| compound | space group | theory | unit cell volume [Å³] | number of atoms in the cell |
|---|---|---|---|---|
| orthorhombic CdZr₃N | Pmmm, no. 47 | r²SCAN | 93.25 | 5 |